Computed values

Formula & Symmetry & Case & Theory & Result \\
\hline
Sc4SiTe2Se & P2/m & - & r2SCAN & DOS at E$_{F}$ 0.47 per eV per atom \\
AlTaW$_{4}$ & Cmmm, No. 65 & - & r2SCAN & mean atomic volume 16.1 Å³/atom \\
Ca$_{10}$(PO$_{4}$)$_{6}$Se & P$\bar{3}$, No. 147 & electrons as charge carriers & r2SCAN+SOC & thermopower S with 1e+18 carriers/cm³ at 900 K -643 μV K⁻¹; thermopower S with 1e+19 carriers/cm³ at 900 K -445 μV K⁻¹; thermopower S with 1e+20 carriers/cm³ at 900 K -252 μV K⁻¹; thermopower S with 1e+21 carriers/cm³ at 900 K -76 μV K⁻¹ \\
PbSnGe$_{2}$Te$_{4}$ & R3m, No. 160 & temperature: 900, bands: hse06, carriers: electrons, doping: 19 & perturbation theory (r2SCAN) & electronic dielectric constant supplied to AMSET 34.8 \\